{"formula": "Y2CoRhGa", "sg": "Imm2", "xc": "DFT (r2SCAN)", "Curie point temperature [K]": 168, "mean-field transition temperature T_MF [K]": 227, "asymptotic Curie temperature [K]": 227, "spin-wave bandwidth [meV]": 212}
{"formula": "Co₃NbTi₄", "sg": "Pmmm", "xc": "DFT (r2SCAN)", "Curie point temperature [K]": 426, "mean-field transition temperature T_MF [K]": 546, "asymptotic Curie temperature [K]": 546}
{"formula": "Au₃Ge₄La₂Ti", "sg": "P4̄m2", "xc": "DFT (r2SCAN)", "Curie point temperature [K]": 142, "mean-field transition temperature T_MF [K]": 255, "asymptotic Curie temperature [K]": 255, "spin-wave bandwidth [meV]": 181}
{"formula": "Br₈CrCsGe₂", "sg": "P3̄", "xc": "r2SCAN+U+rVV10", "Curie point temperature [K]": 1.9, "mean-field transition temperature T_MF [K]": 2.9, "asymptotic Curie temperature [K]": 2.9, "spin-wave bandwidth [meV]": 0.76, "D_sw [meV Å²]": 3.1, "exchange stiffness constant [pJ/m]": 0.01}
{"formula": "Rh₂ScSn", "sg": "Fm3̄m", "xc": "DFT (r2SCAN)", "Curie point temperature [K]": 183, "mean-field transition temperature T_MF [K]": 243, "asymptotic Curie temperature [K]": 243, "spin-wave bandwidth [meV]": 627}
{"formula": "AsCrS", "sg": "Pca2₁", "xc": "DFT (r2SCAN)", "Curie point temperature [K]": 489, "mean-field transition temperature T_MF [K]": 614, "asymptotic Curie temperature [K]": 614, "spin-wave bandwidth [meV]": 143, "D_sw [meV Å²]": 333, "exchange stiffness constant [pJ/m]": 7.6}
{"formula": "Ag₂CaF₈Rh", "sg": "P2/m", "xc": "DFT (r2SCAN)", "Curie point temperature [K]": 57, "mean-field transition temperature T_MF [K]": 137, "asymptotic Curie temperature [K]": 133, "spin-wave bandwidth [meV]": 465}
{"formula": "Fr2MnBr5", "sg": "I4mm", "xc": "r2SCAN+U+rVV10", "Curie point temperature [K]": 64, "mean-field transition temperature T_MF [K]": 83, "asymptotic Curie temperature [K]": 83, "spin-wave bandwidth [meV]": 21, "D_sw [meV Å²]": 98, "exchange stiffness constant [pJ/m]": 0.50}
{"formula": "Al₂MnV", "sg": "F4̄3m", "xc": "DFT (r2SCAN)", "remark": "may be wrong, to judge by measurements", "Curie point temperature [K]": 2200, "mean-field transition temperature T_MF [K]": 3240, "asymptotic Curie temperature [K]": -4330, "spin-wave bandwidth [meV]": 930}
{"formula": "Ag₂Cl₈NaTe", "sg": "P2/m", "xc": "DFT (r2SCAN)", "Curie point temperature [K]": 33, "mean-field transition temperature T_MF [K]": 280, "spin-wave bandwidth [meV]": 1210}
{"formula": "Br₂Cl₂CrRb₂", "sg": "Cmce", "xc": "r2SCAN+U+rVV10", "Curie point temperature [K]": 142, "mean-field transition temperature T_MF [K]": 334, "asymptotic Curie temperature [K]": 334, "spin-wave bandwidth [meV]": 86}